1. RbKS (Pnma), at 300 K: r2SCAN+rVV10 lattice thermal conductivity within one 100 nm grain (a) 0.73 W/(m K), lattice thermal conductivity within one 100 nm grain (b) 0.88 W/(m K), lattice thermal conductivity within one 100 nm grain (c) 0.91 W/(m K)
2. BaPtGeO6 (P312), at 300 K: DFT (r2SCAN) lattice thermal conductivity within one 100 nm grain (a) 4.3 W/(m K), lattice thermal conductivity within one 100 nm grain (b) 4.3 W/(m K), lattice thermal conductivity within one 100 nm grain (c) 2.0 W/(m K)
3. As2O5 (P41212), at 600 K: DFT (r2SCAN) lattice thermal conductivity within one 100 nm grain (a) 1.6 W/(m K), lattice thermal conductivity within one 100 nm grain (b) 1.6 W/(m K), lattice thermal conductivity within one 100 nm grain (c) 3.9 W/(m K)
4. BaZn₂(AsO₄)₂ (R3̄, #148), calculated at 600 K: DFT (r2SCAN) lattice thermal conductivity within one 100 nm grain (a) 1.4 W/(m K), lattice thermal conductivity within one 100 nm grain (b) 1.4 W/(m K), lattice thermal conductivity within one 100 nm grain (c) 0.86 W/(m K)
5. Ba₂CuTeO₆ (I4/mmm, #139), calculated at 300 K: DFT (r2SCAN) lattice thermal conductivity within one 100 nm grain (a) 3.6 W/(m K), lattice thermal conductivity within one 100 nm grain (b) 3.6 W/(m K), lattice thermal conductivity within one 100 nm grain (c) 1.9 W/(m K)
6. RhGeTe₃ (R3̄, #148), calculated at 300 K: r2SCAN+rVV10 lattice thermal conductivity within one 100 nm grain (a) 6.6 W/(m K), lattice thermal conductivity within one 100 nm grain (b) 6.6 W/(m K), lattice thermal conductivity within one 100 nm grain (c) 0.60 W/(m K)
7. HfV2O6 (C2/m), at 300 K: r2SCAN+U lattice thermal conductivity within one 100 nm grain (a) 3.7 W/(m K), lattice thermal conductivity within one 100 nm grain (b) 6.1 W/(m K), lattice thermal conductivity within one 100 nm grain (c) 4.5 W/(m K)
8. HfTiS₆ (Pm, #6), calculated at 300 K: r2SCAN+rVV10 lattice thermal conductivity within one 100 nm grain (a) 5.1 W/(m K), lattice thermal conductivity within one 100 nm grain (b) 9.2 W/(m K), lattice thermal conductivity within one 100 nm grain (c) 0.67 W/(m K)
9. pabstite (BaSnSi₃O₉), calculated at 600 K: DFT (r2SCAN) lattice thermal conductivity within one 100 nm grain (a) 1.4 W/(m K), lattice thermal conductivity within one 100 nm grain (b) 1.4 W/(m K), lattice thermal conductivity within one 100 nm grain (c) 2.2 W/(m K)
10. AlPSe4 (P-42c), at 300 K: r2SCAN+rVV10 lattice thermal conductivity within one 100 nm grain (a) 2.2 W/(m K), lattice thermal conductivity within one 100 nm grain (b) 2.2 W/(m K), lattice thermal conductivity within one 100 nm grain (c) 0.45 W/(m K)
11. SrCrAsO6 (P312), at 600 K: r2SCAN+U lattice thermal conductivity within one 100 nm grain (a) 2.7 W/(m K), lattice thermal conductivity within one 100 nm grain (b) 2.7 W/(m K), lattice thermal conductivity within one 100 nm grain (c) 1.4 W/(m K)
12. Sr₃B₂Se₆ (C2/c, #15), calculated at 600 K: r2SCAN+rVV10 lattice thermal conductivity within one 100 nm grain (a) 0.67 W/(m K), lattice thermal conductivity within one 100 nm grain (b) 0.62 W/(m K), lattice thermal conductivity within one 100 nm grain (c) 0.55 W/(m K)